Computed values

- Ag$_{2}$Mg$_{2}$Y (space group I4/mmm): r2SCAN volume 22.1 Å³/atom
- Ba2BiHfO6 (space group I4/m): r2SCAN volume 15.6 Å³/atom